1. PdMo3 in Pm-3n, no. 223: DFT (r2SCAN) bulk modulus 261 GPa
2. PtCeSr2O6 in C2/m, no. 12: DFT (r2SCAN) energy above hull 6 meV/atom, cohesive energy 5.64 eV/atom, density 7.12 g/cm³, formation energy with spin-orbit coupling -2.620 eV/atom
3. Zn2FeWO6 in P1: r2SCAN+U distance to the next valence band of its spin 1.01 eV
4. AlInCo2Fe2Ti2 in P-4m2, no. 115: r2SCAN+SOC orbital moments (spins along c, Fe) 0.047 μB, orbital moments (spins along c, Co) 0.044 μB, orbital moments (spins along a, Co) 0.044 μB
5. AlIn2AsSe3 in Cm, no. 8: hybrid DFT (HSE06) calculated least direct gap 1.37 eV
6. BaHfAs2O8 in P-3, no. 147: DFT (r2SCAN) elastic constant (C11) 70.6 GPa, elastic constant (C12) 0.1 GPa, elastic constant (C13) 29.7 GPa, elastic constant (C33) 68.5 GPa, elastic constant (C44) 35.7 GPa, elastic constant (C14) 6.0 GPa
7. MgHfN2 in R-3m, at 10 GPa: SevenNet-l3i5 (machine-learned potential) lowest optical phonon at the zone centre (negative if imaginary) 180.1 cm⁻¹
8. SnGaZn2Pd4 in P4/mmm, no. 123, neutral V_Pd, 32-atom cell, from the pure elements: hybrid DFT (HSE06) (remark: doubtful: it includes the strain energy of another functional's geometry) formation energy 1.31 eV
9. ErKO2 in R-3m, no. 166, F_O, in the growth that favours it most: r2SCAN with HSE06 band edges (remark: further charges may be stable) formation energy with Fermi level in mid gap -0.02 eV
10. Mn2MgCl6 in C2/m, no. 12: rVV10 (remark: not the ground state) volume 22.7 Å³/atom
11. AuCuPt2Sc4 in R-3m, no. 166: DFT (r2SCAN) nearest neighbours (Sc–Pt) 2.76 Å, nearest neighbours (Sc–Cu) 2.82 Å, nearest neighbours (Sc–Au) 2.87 Å
12. ZnCd2Se2S(110) in Cmc21, no. 36, top layer ZnS, then CdSe, from the bulk band edges: hybrid DFT (HSE06) surface electron affinity 4.34 eV
13. C9H10O3 in P21, no. 4: r2SCAN+rVV10 mean electron effective mass 2.10 m_e
14. C13H17BO3 in P-1, no. 2: r2SCAN+rVV10 energy above hull 165 meV/atom, cohesive energy 4.86 eV/atom, density 1.26 g/cm³
15. AlBF4 in I-42m, no. 121, on the lattice of GaBF4: HSE06+BSE binding energy of the lowest direct exciton 1.068 eV, energy of the lowest bright exciton 3.940 eV, refractive index at 589 nm with excitons 1.855
16. lapieite (NiCuSbS3): DFT (r2SCAN) electrons per atom (filled shells, Sb 5p) 2.5, electrons per atom (filled shells, S 3p) 4.7, band centre from the valence band top (filled shells, S 3p) -4.07 eV